First-principles data

We ran HSE06 hybrid DFT on Si on Ga's site next to interstitial H in zinc-blende GaP [F-43m] (remark: shallow levels aren't counted) and found that its upper limit of the stable charge-state range is 2 e and its most negative thermodynamically stable charge state is 0 e. When P on Si's site next to interstitial H in diamond cubic Si [Fd-3m] is calculated with HSE06 hybrid DFT (remark: shallow levels aren't counted), the upper limit of the stable charge-state range is 2 e and the most negative thermodynamically stable charge state is 0 e.